Simulation summary

formula  symmetry  system  method  remark  result
K3ZnH5  No. 140  -  r²SCAN shifted to the HSE06 gap  -  n_o(589 nm) 1.71; RI at 589 nm (along c) 1.72
InGa4P2Bi3  I-4m2  -  r2SCAN  -  lowest q = 0 optical phonon frequency ν_opt (minus sign if imaginary) -26.68 cm⁻¹
chalcopyrite BeSiN2  I-42d  interstitial H, in the growth that favours it most  r²SCAN with HSE06 band edges  -  defect formation energy at the valence band maximum (q = +1) -0.45 eV; defect formation energy at the valence band maximum (q = -1) 7.05 eV
AuCOCl  No. 63  -  r²SCAN+rVV10  -  Cl 3p orbital occupancy per atom 5.5; mean energy of the filled chlorine 3p states measured from the valence band edge -2.07 eV
MgGeAs2  I-42d  -  derived from a search for surface states (r²SCAN+rVV10)  may differ on a face or cut of like energy  surface-to-bulk band gap ratio (semilocal DFT) 68 %
SrMg2(PO4)2  P-3  at 300 K  r2SCAN  -  ρc_v 1.93 MJ/(m³ K)
Na2MgPo2  Ibam  -  r²SCAN+rVV10 shifted to the HSE06 gap  -  computed onset–gap separation (E_onset − E_gap) 0.13 eV; E_onset (direct absorption, α = 10/μm) 3.06 eV; absorption coefficient at 589 nm from direct transitions 2.6 per μm; ideal solar cell efficiency for a 0.5 μm thick absorber with direct absorption only 23.2 %
tetragonal Zr2Cu  -  -  r2SCAN  -  average on-site harmonic force constant for zirconium 135 N/m; average on-site harmonic force constant for copper 45 N/m